Simulation summary

In experiments on CdCr2O4 (Fd-3m), a = 8.584 Å (spinel). spinel CdCr2O4 in Fd-3m was studied in BEEF-vdW, where its lattice constant a equals 8.728 angstrom.